{"compound": "SiBr3", "space_group": "R-3", "method": "PET-OMat-S+D3(BJ) (machine-learned potential)", "unit cell volume (hexagonal axes, 24 atoms) [Å³]": 818.1}
{"compound": "rhombohedral CoPtGe2Si2", "space_group": "R-3m, no. 166", "method": "r²SCAN", "unit cell volume (hexagonal axes, 18 atoms) [Å³]": 273.3}